First-principles data

r2SCAN meta-GGA run on Gd2Ir3Si in R-3m, H interstitial defect (H_i) finished: interstitial hydrogen binding energy = -0.02 eV, relaxation volume of one H interstitial = 4.2 Å3, Δμ_tot of the cell upon incorporation of a single H atom = 0.03 Bohr magnetons
r2SCAN meta-GGA run on ditungsten boride in I4/mcm, H interstitial defect (H_i) finished: interstitial hydrogen binding energy = -0.82 eV, relaxation volume of one H interstitial = 2.3 Å3, Δμ_tot of the cell upon incorporation of a single H atom = 0.00 Bohr magnetons
r2SCAN meta-GGA run on LuAG in Ia-3d, H interstitial defect (H_i) finished: interstitial hydrogen binding energy = -3.11 eV, relaxation volume of one H interstitial = 2.9 Å3, Δμ_tot of the cell upon incorporation of a single H atom = 1 Bohr magnetons
r2SCAN meta-GGA run on PdSbTe in P213, H interstitial defect (H_i) finished: interstitial hydrogen binding energy = -0.72 eV, relaxation volume of one H interstitial = 10.9 Å3, Δμ_tot of the cell upon incorporation of a single H atom = 0.00 Bohr magnetons